DFT results

## tetragonal Ge2PtSiSr in I4mm, #107
r2SCAN results
energy above hull: 32 meV/atom
cohesive energy: 4.64 eV/atom
states at Fermi level: 0.31 per eV per atom
unenhanced Sommerfeld coefficient: 3.65 mJ/(mol K²)
density: 7.64 g/cm³
formation energy with spin-orbit coupling: -0.653 eV/atom

## monoclinic CoP2PdZr4 in Pm, #6
r2SCAN results
energy above hull: 61 meV/atom
cohesive energy: 5.80 eV/atom
states at Fermi level: 0.59 per eV per atom
unenhanced Sommerfeld coefficient: 11.20 mJ/(mol K²)
density: 7.04 g/cm³

## monoclinic Ag7Au3 in C2/m, #12
r2SCAN results
energy above hull: 0.0 meV/atom
cohesive energy: 3.10 eV/atom
states at Fermi level: 0.24 per eV per atom
unenhanced Sommerfeld coefficient: 5.6 mJ/(mol K²)
density: 12.9 g/cm³
formation energy with spin-orbit coupling: -0.062 eV/atom

## Co9Te16 in P2/m
r2SCAN results
energy above hull: 17 meV/atom
cohesive energy: 3.30 eV/atom
states at Fermi level: 0.38 per eV per atom
unenhanced Sommerfeld coefficient: 22.5 mJ/(mol K²)
density: 7.65 g/cm³
formation energy with spin-orbit coupling: -0.142 eV/atom